Simulation summary

crystal & symmetry & functional & remark & ratio of electrical conductivity to relaxation time at 900 K without doping [×10¹⁸ per Ω m s] \\
\hline
PdSr$_{2}$F$_{6}$ & Cmce, no. 64 & r2SCAN with spin–orbit coupling & The holes are so heavy that they may hop rather than move in bands, which the calculation assumes & 1e-05 \\